Calculated properties

When tetragonal Ta3Si2 in P4/mbm, #127 is calculated with r2SCAN, the net moment per formula unit is 0.00 μB.
When orthorhombic calcium orthogermanate (Ca2GeO4) in Cmcm, #63 is calculated with r²SCAN0, the net moment per formula unit is 0.00 μB.
When rhombohedral NaGdO2 in R-3m, #166 is calculated with r2SCAN, the net moment per formula unit is 0.00 μB.
We ran r2SCAN on monoclinic Ti(SO4)(OH)2 in P21/c, #14 and found that its net moment per formula unit is 0.00 μB.
When hexagonal LiCu2Sn in P63/mmc, #194 is calculated with r2SCAN, the net moment per formula unit is 0.00 μB.
When cubic NbVRuAl in F-43m, #216 is calculated with PBE, the net moment per formula unit is 2.89 μB.
We ran r²SCAN+U on monoclinic Ag2CuPt2O6 in C2/m, #12 and found that its net moment per formula unit is 0.00 μB.
When monoclinic Ba6Ga3O in P21, #4 is calculated with r2SCAN, the net moment per formula unit is 1.0 μB.
We ran r²SCAN+rVV10 on YIF8 in I-4m2 and found that its net moment per formula unit is 0.00 μB.
We ran r2SCAN on monoclinic Ti2Fe4O9 in Cc, #9 and found that its net moment per formula unit is 0.00 μB.
We ran PBE on cubic RbY2F7 in Fd-3m, #227 and found that its net moment per formula unit is 0.00 μB.
When rhombohedral RbRu(CO3)2 in R-3, #148 is calculated with r²SCANh, the net moment per formula unit is 0.00 μB.